Simulation summary

When Y3AsS2 (No. 164) is calculated with PET-MAD-S 1.6 (machine-learned potential), the cell volume V (Z = 1) is 133.5 Å³.

When Pt4Ni5 (No. 139) is calculated with SevenNet-l3i5 (machine-learned potential), the unit cell volume (18 atoms) is 235.9 Å³ and the volume per atom is 13.10 Å³.

When ordered Ir2Ge0.5Si0.5 (No. 187) is calculated with MACE-MPA-0 (machine-learned potential), the unit cell volume (6 atoms) is 85.33 Å³ and the volume per atom is 14.22 Å³.

When ordered CdSe0.5Te0.5 (No. 8) is calculated with PET-OMat-S (machine-learned potential), the unit-cell volume (24 atoms) is 641.0 Å³.

We ran PBEsol+U on MgCoF4 (No. 65) and found that its unit cell volume is 134.3 Å³ and its number of atoms in the cell is 12.

We ran PBE+D3(BJ) on ordered Sn0.75Ge0.25 (No. 156) and found that its volume of the conventional unit cell is 129.9 Å³ and its number of atoms in the cell is 4.

We ran PBEsol on SrTiO3 (P4/mbm) and found that its unit cell volume (10 atoms) is 117.9 Å³.

We ran HSE06 on Ca4As2ClI (C2/m) and found that its unit cell volume is 466.1 Å³ and its number of formula units Z is 2.

When yttrium orthoniobate (No. 216) is calculated with SevenNet-0+D3(BJ) (machine-learned potential), the unit cell volume is 794.7 Å³ and the number of atoms in the cell is 24.

When AgAl2Te3I (No. 8) is calculated with MACE-MPA-0 (machine-learned potential), the unit-cell volume is 487.0 Å³, the number of formula units Z is 2 and the volume per atom is 34.78 Å³.

When pre-perovskite lead(II) titanate is calculated with HSE06, the unit cell volume is 591.6 Å³ and the number of atoms in the cell is 40.

We ran PBEsol on Sr12Co4MnGa6RhAs6O18 (No. 21) and found that its volume of the unit cell (Z = 2) is 1414 Å³.